DFT results

| crystal | space group | system | method | remark | conduction-band effective mass [mₑ] |
|---|---|---|---|---|---|
| AgCuGa$_{2}$O$_{4}$ | P$\bar{6}$m2 | - | WC | - | 0.42 |
| Ba$_{3}$Bi$_{2}$Na$_{3}$P | P$\bar{6}$2m | - | PBEsol | - | 0.14 |
| BiGaMg$_{2}$O$_{6}$ | R3 | - | HSE06 | - | 0.36 |
| Ge$_{7}$MnSeTe$_{7}$ | Cm | - | PBEsol | doubtful: the gap is so narrow that the bands may be inverted | 0.82 |
| ordered HfTeSe$_{2.5}$S$_{1.5}$ | P1 | - | r2SCAN+D3(BJ) | doubtful | 0.18 |
| Cl$_{6}$CsThTl | P$\bar{3}$1c | - | r2SCAN+rVV10 | - | 1.30 |
| CeCs$_{2}$Np$_{2}$S$_{6}$ | C2/m | - | r2SCAN+rVV10 | - | 16.00 |
| GaSbO4 | C2/m | - | r2SCAN | - | 0.25 |
| C$_{5}$H$_{3}$Cl$_{2}$HgI$_{2}$N | C2/c | - | LDA | - | 1.26 |
| Cl$_{6}$Fr$_{2}$Hf | P$\bar{3}$m1 | - | r2SCAN | - | 2.24 |
| ordered Ga$_{0.5}$Al$_{0.5}$P$_{0.75}$Sb$_{0.25}$ | P3m1 | - | HSE06 | - | 0.17 |
| Cl$_{2}$O$_{2}$Se | Fdd2 | pressure: 4 GPa | BLYP+D3(BJ) | doubtful: it relaxed to a cell whose proportions differ from the given one's by over 8% | 0.48 |
| AgAlF$_{6}$Fr$_{2}$ | Fm$\bar{3}$m | - | r2SCAN | - | 0.53 |
| AlIrLiTa | F$\bar{4}$3m | - | r2SCAN | - | 0.36 |
| CdKO$_{2}$Rb | I4mm | - | mBEEF | - | 0.74 |
| Cu$_{2}$O$_{3}$ | Fdd2 | - | r2SCAN | - | 1.30 |